First-principles data

DFT-PBEsol gives ThNF (thorium nitride fluoride) [P4/nmm] (temperature: 300) a four-phonon scattering fraction for heat-carrying phonons at 300 K (BTE, PBEsol) of 7 % and a phonon mean free path at 50% cumulative lattice thermal conductivity at 300 K (BTE, PBEsol) of 7.6 nm.